{"compound": "InAlB₂N₄", "space_group": "P3m1", "method": "SevenNet-0 (machine-learned potential)", "volume of the unit cell [Å³]": 74.92, "number of formula units Z": 1}
{"compound": "GdCo₂Pb₉", "space_group": "P6/mmm", "method": "PBE+U", "volume of the unit cell (12 atoms) [Å³]": 342.1}
{"compound": "Au₂Al₃Zn", "space_group": "Pn3̄m", "method": "PBEsol", "volume of the unit cell [Å³]": 216.3, "number of formula units Z": 2}
{"compound": "Ba₃Lu₂S₆", "space_group": "I4/mmm", "method": "r²SCAN+D3(BJ)-ATM", "volume of the unit cell (22 atoms) [Å³]": 637.3}
{"compound": "Ge₃Si₃N₈", "space_group": "C2", "method": "PET-OMat-S (machine-learned potential)", "volume of the unit cell [Å³]": 298.8, "number of formula units Z": 2, "volume per atom [Å³]": 10.67}
{"compound": "W₄MoN₅", "space_group": "P6̄m2", "method": "WC", "volume of the unit cell [Å³]": 100.9, "number of atoms in the cell": 10}
{"compound": "B2 PdLi", "method": "PET-OMAD-S (machine-learned potential)", "volume of the unit cell [Å³]": 25.38, "number of atoms in the cell": 2}
{"compound": "WAl2", "space_group": "Fm-3m", "method": "r2SCAN", "volume of the unit cell (Z = 4) [Å³]": 225.1}
{"compound": "Ca₃W₂O₉", "space_group": "R3̄m", "method": "r2SCAN", "volume of the unit cell (hexagonal axes) [Å³]": 502.9, "number of atoms in the cell": 42}
{"compound": "Sr₂AlNbO₆", "space_group": "Fm3̄m", "method": "PBEsol", "volume of the unit cell (40 atoms) [Å³]": 468.2}
{"compound": "AlB4N3P2", "space_group": "Fmm2", "method": "rev-vdW-DF2", "volume of the unit cell [Å³]": 526.0, "number of formula units Z": 4, "volume per atom [Å³]": 13.15}
{"compound": "BaCrV₂O₈", "space_group": "P3̄m1", "method": "PBEsol", "volume of the unit cell (Z = 1) [Å³]": 179.0, "volume per atom [Å³]": 14.91}